Computed values

Task: estimate the r²SCAN+rVV10 result for amorphous Hf0.85Ba0.15O1.85 (remark: a learned potential made the glass).
Answer: Cahill-Pohl minimum thermal conductivity at 300 K 0.80 W/(m K), Cahill-Pohl minimum thermal conductivity at high temperature 0.87 W/(m K), longitudinal speed of sound 4.34 km/s and transverse speed of sound 2.27 km/s

Q: What does r²SCAN+rVV10 give for amorphous Al0.63Zr0.27Hf0.1O1.685 (remark: a learned potential made the glass)?
A: The Cahill-Pohl minimum thermal conductivity at 300 K is 1.2 W/(m K), the Cahill-Pohl minimum thermal conductivity at high temperature is 1.5 W/(m K), the longitudinal speed of sound is 6.65 km/s and the transverse speed of sound is 3.57 km/s.

Task: estimate the r²SCAN+rVV10 result for amorphous Ti0.42Al0.29Hf0.29O1.855 (remark: a learned potential made the glass).
Answer: Cahill-Pohl minimum thermal conductivity at 300 K 1.1 W/(m K), Cahill-Pohl minimum thermal conductivity at high temperature 1.3 W/(m K), longitudinal speed of sound 5.92 km/s and transverse speed of sound 3.14 km/s

Task: estimate the r²SCAN+rVV10 result for amorphous Si0.64N0.26C0.1 (density 2.445 g/cm³) (remark: a learned potential made the glass).
Answer: Cahill-Pohl minimum thermal conductivity at 300 K 1.3 W/(m K), Cahill-Pohl minimum thermal conductivity at high temperature 1.7 W/(m K), longitudinal speed of sound 8.37 km/s and transverse speed of sound 5.16 km/s